DFT results

tetragonal Au1 Cs2 I5 Pd1 in P4/mmm, (102) surface by r2SCAN meta-GGA -> surface ionization energy 4.92 eV
rhombohedral TaSe₂ (tantalum diselenide) in R3̄m, freestanding sheet, 3L by vdW-DF2 -> cleavage energy 0.29 J/m2
TlBa2Cu2AmO7 in Pmm2 by r2SCAN+U -> electrons per atom (filled shells, O 2p) 5.0, band centre from the Fermi level (filled shells, O 2p) -3.31 eV
InTi5O4Te2 in P4/mmm by r2SCAN meta-GGA -> density 5.49 g/cm³, energy above competing phases 64 meV/atom, cohesive energy 5.51 eV/atom, states at Fermi level 0.52 per eV per atom
La6InSn in P4/mmm, 119Sn Mössbauer spectrum by r2SCAN meta-GGA -> isomer shift against CaSnO3 or SnO2 (Sn) 1.78 mm/s, quadrupole splitting (Sn) -0.02 mm/s, field gradient Vzz (Sn) 0.21 ×10²¹ V/m², field gradient's asymmetry (Sn) 0.00
rhombohedral O3 Pt1 Zn1 in R3̄, at a temperature of 300 K by r2SCAN meta-GGA -> lattice thermal conductivity 13 W/(m K), isotopically pure lattice thermal conductivity 13 W/(m K), lattice thermal conductivity in 100 nm grains 7.3 W/(m K), lattice thermal diffusivity 4.4 mm²/s, isochoric heat capacity 2.88 MJ/(m³ K), heat capacity weighted anharmonic linewidth percent of frequency 1.0
ScZrCoRu in P4mm by r2SCAN meta-GGA -> net moment 0.10 μB/atom
tetragonal Al2 Au2 Ba1 in I4/mmm by r2SCAN meta-GGA -> unscreened plasma energy of free electrons 5.45 eV, least unscreened plasma energy over polarisations 4.79 eV, lowest plasmon 9.36 eV, plasmonic quality −ε1/ε2 at 633 nm 0.87, sunlight absorbed by an opaque piece 30 %, daylight through a 10 nm film 37 %
tetragonal Ge1 Ir1 K1 in P4/nmm by r2SCAN meta-GGA -> density 6.99 g/cm³, energy above competing phases -80 meV/atom, cohesive energy 4.33 eV/atom, states at Fermi level 0.14 per eV per atom
hexagonal As2 Mo1 Ni1 in P6₃/mmc by r2SCAN meta-GGA -> shear modulus 91.2 GPa, Young's modulus 232 GPa, Poisson ratio 0.27, density 8.34 g/cm³, hydrostatic bulk modulus 168 GPa, universal anisotropy index 0.41
monoclinic Fr2 O12 W3 Zr1 in C2, Fr vacancy defect (Vac_Fr) by r2SCAN with HSE06 band edges -> unpaired electrons (charge +2) 1, unpaired electrons (charge +1) 0.00, unpaired electrons (charge -1) 0.00
trigonal BaZnO₂(101̄0) with a TiSi₂(001) [Cmcm] overlayer by r2SCAN+rVV10 (remark: this method failed a lab check: work of separation) -> work of separation 2.15 J/m²